Calculated properties

Task: estimate the DFT-PBEsol result for Ge2 Hf1 Si2 Ti1 (C2).
Answer: min. optical phonon freq. at Γ (imag. as negative) 114.2 1/cm, electron-phonon coupling constant λ 0.323 and electron mean free path (EMFP) at 300 K 10.86 nm

Task: estimate the SevenNet-0 (machine-learned potential) result for Ga2 N1 P1 (R3m) (+1.5% biaxial strain in the (0001) plane).
Answer: min. optical phonon freq. at Γ (imag. as negative) 59.71 1/cm